Calculated properties

- Fe2GeO4 (space group Fd-3m): r2SCAN+U, quasi-harmonic to first order, at constant pressure, with the electrons' part, if any C_P (r²SCAN+U, T = 300 K) 135.8 J/(mol K)
- CdNiF₆ (cadmium nickel fluoride) (space group R-3, no. 148): r2SCAN+U, quasi-harmonic to first order, at constant pressure, with the electrons' part, if any C_P (r²SCAN+U, T = 300 K) 162.4 J/(mol K)